{"formula": "SrPtCd", "sg": "Pnma", "xc": "G0W0 from r2SCAN", "G0W0 quasiparticle lifetime of electrons 2 eV above the Fermi level [fs]": 5.1, "mean free path for inelastic scattering of 2 eV electrons at the G0W0 level [nm]": 2.0, "mean free path for inelastic scattering of 5 eV electrons at the G0W0 level [nm]": 0.7, "τ_h at 2 eV (G₀W₀) [fs]": 13.2, "inelastic mean free path (IMFP) of 2 eV holes from G₀W₀ [nm]": 1.6}
{"formula": "Po₂Te₃", "sg": "C2/m", "xc": "G0W0 from r2SCAN", "G0W0 quasiparticle lifetime of electrons 2 eV above the Fermi level [fs]": 6.7, "mean free path for inelastic scattering of 2 eV electrons at the G0W0 level [nm]": 5.9, "mean free path for inelastic scattering of 5 eV electrons at the G0W0 level [nm]": 5.3, "τ_h at 2 eV (G₀W₀) [fs]": 6.5, "inelastic mean free path (IMFP) of 2 eV holes from G₀W₀ [nm]": 6.9}
{"formula": "ScPo", "sg": "R-3m", "xc": "G0W0 from r2SCAN", "G0W0 quasiparticle lifetime of electrons 2 eV above the Fermi level [fs]": 1.2, "mean free path for inelastic scattering of 2 eV electrons at the G0W0 level [nm]": 0.3, "mean free path for inelastic scattering of 5 eV electrons at the G0W0 level [nm]": 0.5, "τ_h at 2 eV (G₀W₀) [fs]": 10.5, "inelastic mean free path (IMFP) of 2 eV holes from G₀W₀ [nm]": 5.3}
{"formula": "Ga₅Sb₂", "sg": "R3̄m", "case": "start: r²SCAN", "xc": "G0W0 from r2SCAN", "G0W0 quasiparticle lifetime of electrons 2 eV above the Fermi level [fs]": 8.6, "mean free path for inelastic scattering of 2 eV electrons at the G0W0 level [nm]": 9.8, "τ_h at 2 eV (G₀W₀) [fs]": 6.2, "inelastic mean free path (IMFP) of 2 eV holes from G₀W₀ [nm]": 5.9, "mean free path for inelastic scattering of 5 eV electrons at the G0W0 level [nm]": 3.0}